Computed values

tetragonal MnFe3 (P4/mmm) by PET-OMat-S (machine-learned potential) → cell volume V 44.81 Å³, number of formula units Z 1